First-principles data

Mg2CuGa6 [C2/m] / DFT-r2SCAN / states at the Fermi level per eV per atom of its element (Cu 3d): 0.10 / states at the Fermi level per eV per atom of its element (Ga 4s): 0.10 / states at the Fermi level per eV per atom of its element (Ga 4p): 0.31
NbTe3 [Cmcm] / r²SCAN+rVV10 / states at the Fermi level per eV per atom of its element (Nb 4d): 0.64 / states at the Fermi level per eV per atom of its element (Te 5s): 0.015 / states at the Fermi level per eV per atom of its element (Te 5p): 0.22